## monoclinic ZnGeP (C2/m)
r2SCAN shifted to the HSE06 gap results
refractive index at 589 nm (along b): 3.78
refractive index at 589 nm (at 13° from c): 3.94
refractive index at 589 nm (at 18° from a): 4.89